{"formula": "Ir3 La8 P1 Te4", "sg": "R3̄m", "xc": "r2SCAN+rVV10", "reflectivity (450 nm) [%]": 46, "reflectivity (550 nm) [%]": 39, "reflectivity (633 nm) [%]": 35, "reflectivity (650 nm) [%]": 34}
{"formula": "As1 Bi1 Ti2", "sg": "P6₃/mmc", "xc": "r2SCAN", "remark": "metallic, and in good metals electrons carry most of the heat", "K/G": 1.70, "longitudinal sound velocity [km s⁻¹]": 4.86, "v_t [km s⁻¹]": 2.79, "average sound speed v_avg [km s⁻¹]": 3.10, "Debye temperature [K]": 341, "minimum lattice contribution to the thermal conductivity [W m⁻¹ K⁻¹]": 0.79}
{"formula": "wurtzite-derived Zn₂PN₃", "xc": "r2SCAN", "remark": "signs depend on the cell's orientation", "r42 [pm/V]": 0.79, "r23 [pm/V]": 0.55, "r51 [pm/V]": 0.51, "r13 [pm/V]": 0.44, "r33 [pm/V]": 0.14}
{"formula": "Al4 Ir1 Pt1 Sc2", "sg": "Amm2", "xc": "r2SCAN", "shear modulus of elasticity [GPa]": 58.7, "Young's modulus E [GPa]": 152, "negative ratio of transverse to axial strain": 0.29, "mass per unit volume [g cm⁻³]": 7.03, "hydrostatic bulk modulus [GPa]": 122, "elastic anisotropy index Aᵁ": 0.65}
{"formula": "Ca2 Ge1 Zn2", "sg": "C2/m", "xc": "r2SCAN", "unscreened free-electron (Drude) plasma energy [eV]": 2.83, "smallest eigenvalue of the unscreened plasma frequency tensor [eV]": 1.92, "lowest plasmon frequency [eV]": 12.46, "solar-weighted absorptance of an optically thick sample [%]": 47, "visible light transmittance of a 10 nm film [%]": 27, "spectral width of the indefinite-permittivity range [eV]": 0.00}
{"formula": "LiNbO3-type ZnSnO3", "sg": "R3c", "xc": "PBEsol", "lowest optical phonon frequency at Γ (imaginary shown as negative) [1/cm]": 108.7, "orientation-averaged phonon thermal conductivity at 300 K [W m⁻¹ K⁻¹]": 7.471, "in-plane (⊥ c) lattice thermal conductivity at 300 K [W m⁻¹ K⁻¹]": 7.211, "lattice thermal conductivity κ_L along c at 300 K [W m⁻¹ K⁻¹]": 7.990, "directionally averaged lattice thermal conductivity at 300 K without isotope scattering [W m⁻¹ K⁻¹]": 7.556}
{"formula": "Na3Bi2NpSe6", "sg": "C2/m", "xc": "r2SCAN+rVV10", "minimum Bi–Se interatomic distance [Å]": 2.95, "minimum Np–Se interatomic distance [Å]": 2.95, "minimum Na–Se interatomic distance [Å]": 2.99}
{"formula": "Al2 Cu1 Fe1", "sg": "Fm3̄m", "xc": "r2SCAN", "volume per atom [Å3/atom]": 13}
{"formula": "Sc5Ge3", "sg": "P63/mcm", "xc": "r2SCAN+rVV10", "volume per atom [Å3/atom]": 20}
{"formula": "CsCuHg2Cl8", "sg": "P-1", "xc": "r2SCAN+rVV10", "distance to the convex hull [meV/atom]": 52, "cohesion energy [eV atom⁻¹]": 2.42, "mass per unit volume [g cm⁻³]": 4.29, "E_form (SOC) [eV atom⁻¹]": -1.009}
{"formula": "Cu1 Ge4 La2 Pd3", "sg": "P4̄m2", "xc": "r2SCAN", "lanthanum electric field gradient (V_zz) [×10²¹ V/m²]": 4.24, "asymmetry parameter of the electric field gradient at La": 0.38, "size of the La NMR quadrupolar coupling C_Q [MHz]": 21.1, "highest nuclear quadrupole resonance frequency of lanthanum [MHz]": 4.46, "copper electric field gradient (V_zz) [×10²¹ V/m²]": -0.30, "asymmetry parameter of the electric field gradient at Cu": 0.00}
{"formula": "(112) Al2 Ge1 Hf1 surface", "sg": "I4/mmm", "case": "top layer Al2 Ge1 Hf1, then Al2 Ge1 Hf1", "xc": "r2SCAN", "E_vac − E_F [eV]": 4.3}
{"formula": "(0001) S3 Se1 W2 surface", "sg": "P6̄m2", "case": "top layer S, then W, S, S, W, S and S, from the bulk band edges", "xc": "r2SCAN+rVV10", "CBM depth below vacuum [eV]": 4.2}
{"formula": "Al1 Ca6 In5", "sg": "Cmmm", "xc": "r2SCAN", "spectral position of the reflectivity minimum [nm]": 520, "reflectivity at the bottom of the spectral dip [%]": 49}
{"formula": "Ba2 Rh2 Zn1", "sg": "Immm", "xc": "r2SCAN", "spectral position of the reflectivity minimum [nm]": 520, "reflectivity at the bottom of the spectral dip [%]": 44}
{"formula": "Y12Fe6In", "sg": "Im-3", "xc": "r2SCAN", "magnetic moment on the yttrium atom [μB]": -0.14, "magnetic moment on the iron atom [μB]": 2.26}
{"formula": "ZrF4", "sg": "P-1", "case": "at 300 K", "xc": "r2SCAN", "κ_lat (a axis) [W m⁻¹ K⁻¹]": 3.3, "lattice thermal conductivity κ_l in the b direction [W m⁻¹ K⁻¹]": 3.4, "κ_L,c [W m⁻¹ K⁻¹]": 2.6}
{"formula": "Nb1 Rb1 Te2", "sg": "P6₃/mmc", "xc": "r2SCAN+rVV10", "shear modulus of elasticity [GPa]": 28, "Young's modulus E [GPa]": 71}
{"formula": "spinel zinc rhodium oxide", "xc": "r2SCAN", "Fröhlich polaron constant α of conduction electrons": 0.562, "electron-polaron binding energy E_b [meV]": 35, "polaron-renormalized electron effective mass [m_e]": 0.64, "α_h": 1.17, "binding energy of the hole polaron [meV]": 74, "hole polaron effective mass [m_e]": 3.1}
{"formula": "Ga5 Ru1 U1", "sg": "P4/mmm", "xc": "r2SCAN", "volume per atom [Å3/atom]": 18}
{"formula": "Al3 Cu1 Ir1 Ni1 Sc3", "sg": "P6̄2m", "xc": "PET-OMat-S (machine-learned potential)", "volume per atom [Å3/atom]": 17}
{"formula": "C₁₀H₁₀Br₂CdN₂S₂", "sg": "Fdd2", "xc": "r2SCAN+rVV10", "size of the Br NMR quadrupolar coupling C_Q [MHz]": 152, "highest nuclear quadrupole resonance frequency of bromine [MHz]": 77.5}
{"formula": "Ag1 Ba1 Sb1", "sg": "P6₃/mmc", "xc": "r2SCAN+rVV10", "vibrational free energy at 50 K [meV/atom]": 15, "vibrational free energy at 100 K [meV/atom]": 7, "vibrational free energy at 200 K [meV/atom]": -24, "vibrational free energy at 298 K [meV/atom]": -68, "vibrational free energy at 600 K [meV/atom]": -246, "vibrational free energy at 1000 K [meV/atom]": -543}
{"formula": "Cl4 Nb1 O1 Tl1", "sg": "C2", "xc": "r2SCAN+rVV10 shifted to the HSE06 gap", "refractive index n (λ → ∞)": 2.15, "electronic dielectric constant": 4.63, "refractive index at 589 nm": 2.28, "zero-frequency electronic birefringence Δn(0)": 0.149, "double refraction for 589 nm light": 0.232, "Abbe no.": 10}
{"formula": "zirconium dioxide", "sg": "Pca2₁", "case": "hole-type charge carriers", "xc": "PBEsol on HSE06 bands + SOC", "μ_drift (∥ a, 300 K) [cm2/V·s]": 18, "carrier drift mobility in the b direction at 300 K [cm2/V·s]": 3.7, "c-axis drift mobility (300 K) [cm2/V·s]": 8.8}
{"formula": "Co5 Mg1 Y12", "sg": "Immm", "xc": "r2SCAN", "heat of formation [eV atom⁻¹]": -0.1}
{"formula": "Ca2 Hf1 P4 Zr1", "sg": "P2/m", "xc": "r2SCAN", "elastic constant C11 [GPa]": 167, "elastic constant C12 [GPa]": 41.9, "elastic constant C13 [GPa]": 52.6, "elastic constant C22 [GPa]": 167, "elastic constant C23 [GPa]": 53.1, "elastic constant C33 [GPa]": 152}
{"formula": "Au1 H6 Na1 Si1", "sg": "P1", "xc": "r2SCAN+rVV10", "distance to the convex hull [meV/atom]": 72, "cohesion energy [eV atom⁻¹]": 2.67, "mass per unit volume [g cm⁻³]": 3.31, "E_form (SOC) [eV atom⁻¹]": -0.026}
{"formula": "C₁₆H₄₀Br₆Mg₄O₅", "sg": "I4̄", "xc": "r2SCAN+rVV10", "magnesium electric field gradient (V_zz) [×10²¹ V/m²]": -3.52, "asymmetry parameter of the electric field gradient at Mg": 0.03, "size of the Mg NMR quadrupolar coupling C_Q [MHz]": 16.9, "highest nuclear quadrupole resonance frequency of magnesium [MHz]": 5.08}
{"formula": "Gd₅Si₃/Si(001), with interfacial Sb", "xc": "r2SCAN with HSE06 band edges", "remark": "this method failed its lab check; 4f levels left out", "Schottky barrier to the conduction band [eV]": 0.15, "Schottky barrier to the valence band [eV]": 0.97}
{"formula": "delta-Ho₂Si₂O₇", "sg": "Pnma", "xc": "r2SCAN", "electron effective mass m_n* (density of states) [m_e]": 0.46, "N_C (300 K) [cm^-3]": 7.7e+18, "ΔE to next CB [eV]": 0.67, "hole mass [m_e]": 4.5, "valence-band density-of-states effective mass [m_e]": 6.3, "effective density of states in the valence band at 300 K [cm^-3]": 4e+20}
{"formula": "In7 La2 Mg12", "sg": "P3̄", "xc": "r2SCAN", "average partial charge on lanthanum by Bader partitioning [e]": 1.39, "average partial charge on magnesium by Bader partitioning [e]": 1.38, "average partial charge on indium by Bader partitioning [e]": -2.76}